DFT-HSE06 run on Nd2BiO2 in I4/mmm finished: magnetization M = 1.3 μB/atom
r2SCAN+rVV10 run on Y(0001)/ML MoSSe (Se side down) finished: unrelaxed work of adhesion = 1.62 J/m², height of the monolayer above the substrate surface = 2.46 Å, contact work function = 3.33 eV, vacuum level (VL) shift due to the added sheet = 1.67 eV
r2SCAN+rVV10 run on ZnGa2Cl6 in C2/c finished: energy separation between the two highest valence bands = 0.11 eV
r2SCAN + spin-orbit coupling run on ordered W0.75Mo0.25Te2 in P-6m2, #187, n-type carriers (remark: The undoped crystal's own electrons and holes change the coefficient by 10 μV/K or more up to 10¹⁸ per cm³ at 600 K and up to 10¹⁹ at 900 K, and the second set's often at heavier doping and lower temperature too. Those values hang on the gap, and on giving electrons and holes the same relaxation time. r2SCAN usually makes a gap too narrow) finished: Seebeck coefficient at 300 K and a carrier concentration of 1e+18 cm⁻³ = -562 μV/K, Seebeck coefficient at 300 K and a carrier concentration of 1e+19 cm⁻³ = -366 μV/K, Seebeck coefficient at 300 K and a carrier concentration of 1e+20 cm⁻³ = -186 μV/K, Seebeck coefficient at 300 K and a carrier concentration of 1e+21 cm⁻³ = -67 μV/K
DFT-r2SCAN run on CrN in P6_3/mmc, #194 finished: modulus of rigidity = 199 GPa, elastic modulus = 478 GPa [measured: CrN (B1-NaCl, Fm-3m): Young's modulus 400 GPa]
DFT-r2SCAN run on NaCu2U2S6 in P-1 finished: d_NN(Cu–S) = 2.27 Å, d_NN(U–S) = 2.64 Å, d_NN(Na–S) = 2.78 Å
r2SCAN with HSE06 band edges run on AgHg2BS4 in Pmn2_1, #31, silver vacancy (VAg), in the growth limit that most favours this defect (remark: further charges may be stable) finished: defect formation energy at mid-gap = 0.44 eV
r2SCAN with HSE06 band edges run on AgSnO(PO4) in C2/c, #15, aluminum substitutional on tin (AlSn) (remark: further charges may be stable) finished: trap level E_t − E_v (0/-) = 1.50 eV, trap depth E_c − E_t (0/-) = 1.69 eV
r2SCAN with HSE06 band edges run on Ba2CaPd3O6 in Fmmm, #69, barium vacancy (VBa), 8h position, fractional coordinates 0, 0.23, 0, optimal growth conditions for forming this defect (remark: further charges may be stable) finished: formation energy at the VBM for charge state -1 = 3.60 eV, formation energy at the VBM for charge state -2 = 4.16 eV
DFT-r2SCAN run on Sc2MgHfN in P4/mmm, #123 finished: EFG asymmetry parameter η at the Hf site = 0.00, size of the Hf NMR quadrupolar coupling C_Q = 3410 MHz, position of the highest-frequency peak in the hafnium NQR spectrum = 731 MHz, electric field gradient V_zz at N = -0.72 ×10²¹ V/m², EFG asymmetry parameter η at the N site = 0.00, size of the N NMR quadrupolar coupling C_Q = 0.355 MHz
r2SCAN+U run on AgFeF5 in C2/c, #15 (remark: without LO-TO splitting) finished: highest optical phonon frequency at Γ = 585 cm⁻¹
r2SCAN+rVV10 run on LiHgNpCl6 in P312, #149 finished: E_above_hull = 92 meV/atom, cohesive energy = 3.47 eV per atom, crystallographic density D_x = 4.83 g cm⁻³, SOC-corrected formation energy = -1.738 eV per atom